{"compound": "LaAu10Zn2", "space_group": "Fmmm", "method": "DFT (r2SCAN)", "ρλ product along the least favorable axis [×10⁻¹⁶ Ω m²]": 21.7}
{"compound": "Y3ScMg", "space_group": "C2/m", "method": "DFT (r2SCAN)", "ρλ product along the least favorable axis [×10⁻¹⁶ Ω m²]": 165}
{"compound": "AgPdO3", "space_group": "Cmmm", "method": "DFT (r2SCAN)", "ρλ product along the least favorable axis [×10⁻¹⁶ Ω m²]": 43.6, "spin polarization of the current [%]": -22}
{"compound": "Sc6SbAs2S3", "space_group": "C2/m", "method": "DFT (r2SCAN)", "ρλ product along the least favorable axis [×10⁻¹⁶ Ω m²]": 26.0}
{"compound": "PdPt2AgB", "space_group": "P4/mmm", "method": "DFT (r2SCAN)", "ρλ product along the least favorable axis [×10⁻¹⁶ Ω m²]": 58.1}
{"compound": "hexagonal vanadium disilicide", "method": "DFT (r2SCAN)", "ρλ product along the least favorable axis [×10⁻¹⁶ Ω m²]": 22.1, "spin polarization of the current [%]": -15}
{"compound": "Mg2In5", "space_group": "I4/mmm", "method": "DFT (r2SCAN)", "ρλ product along the least favorable axis [×10⁻¹⁶ Ω m²]": 31.0}
{"compound": "Ta2Co3Ga", "space_group": "P63/mmc", "method": "DFT (r2SCAN)", "ρλ product along the least favorable axis [×10⁻¹⁶ Ω m²]": 22.9, "spin polarization of the current [%]": 46}
{"compound": "Ti3TaGa2N2", "space_group": "P3m1", "method": "DFT (r2SCAN)", "ρλ product along the least favorable axis [×10⁻¹⁶ Ω m²]": 30.2}
{"compound": "CaPtGe", "space_group": "P21/c", "method": "DFT (r2SCAN)", "ρλ product along the least favorable axis [×10⁻¹⁶ Ω m²]": 59.2}
{"compound": "Ba3Ag2Sn7", "space_group": "Cmmm", "method": "DFT (r2SCAN)", "ρλ product along the least favorable axis [×10⁻¹⁶ Ω m²]": 56.5}
{"compound": "hexagonal C40 titanium disilicide", "method": "DFT (r2SCAN)", "ρλ product along the least favorable axis [×10⁻¹⁶ Ω m²]": 16.4}